Within DFT (r2SCAN), monoclinic ordered AuInTe0.25Se1.75 (space group Pm) is found to have an E_f of -0.45 eV atom⁻¹.
Within r2SCAN+rVV10, triclinic C7H6O4 (space group P-1) is found to have a convex hull distance ΔE_hull of 173 meV per atom, an atomisation energy per atom of 5.18 eV atom⁻¹ and a mass per unit volume of 1.68 g/cm3.
Within DFT (r2SCAN), tetragonal PtSeO4 (space group I-4) is found to have a lowest q = 0 optical phonon frequency ν_opt (minus sign if imaginary) of 162.6 cm-1.
Within optPBE-vdW, tetragonal ordered CaZn2In1.5Ga0.5 (space group P-4m2) is found to have a density of states N(E) averaged over approximately E_F ± 0.4 eV of 0.371 states/eV per atom.
monoclinic Ra2SiO4 (space group C2/c) was studied in DFT (r2SCAN), where its atomic volume equals 18.3 A^3/atom.
Ca3Ru4Si4 (space group I-43m) was studied in DFT (r2SCAN), where its orbital-resolved DOS at E_F for Ca 3d (eV⁻¹ per Ca atom) equals 0.11, its orbital-resolved DOS at E_F for Ru 4d (eV⁻¹ per Ru atom) equals 0.38 and its orbital-resolved DOS at E_F for Si 3p (eV⁻¹ per Si atom) equals 0.11.
Within DFT (r2SCAN), Ba4Sn3O10 (space group I4/mmm) is found to have an rms vibrational amplitude of barium along a single axis at T = 298 K of 0.076 Å, an rms vibrational amplitude of tin along a single axis at T = 298 K of 0.053 Å and an rms vibrational amplitude of oxygen along a single axis at T = 298 K of 0.091 Å.
Within DFT (r2SCAN), tetragonal BaAu2O4 (space group I41/a) is found to have a heat capacity per unit mass at room temperature of 0.237 kJ/(kg K).
orthorhombic YNiZn2 (space group Cmcm) was studied in DFT (r2SCAN) (remark: metallic, and in good metals electrons carry most of the heat), where its Pugh's ratio B/G equals 2.93, its longitudinal wave velocity equals 4.49 km/s, its shear sound velocity equals 2.18 km/s, its average speed of sound equals 2.44 km/s, its Debye temp. equals 281 K and its theoretical minimum κ_L equals 0.73 W/(m K).
A-type dysprosium sesquioxide was studied in DFT (r2SCAN), where its average volume of dysprosium atoms by Bader partitioning equals 13.5 Å³ and its average volume of oxygen atoms by Bader partitioning equals 13.4 Å³.
orthorhombic Zr2AtBr5 (space group Amm2) was studied in r2SCAN+rVV10 shifted to the HSE06 gap, where its direct-transition absorption onset at α = 10 × 10⁴ cm⁻¹ equals 1.26 eV and its ideal solar conversion efficiency of a 0.5 micron thick PV cell without phonon-assisted absorption equals 20.9 %.
Within DFT (r2SCAN), Y5Al3C4 (space group P4/mbm) is found to have a superconducting pairing gap of 0.14 meV, a relative spread of the superconducting gap of 62 %, a London length λ_L of 100 nm, a coherence length of 320 nm, a phonon-enhanced Sommerfeld coefficient of 15 mJ/(K² mol of formula units) and a total DOS at the Fermi level (both spins) of 0.36 per eV per atom.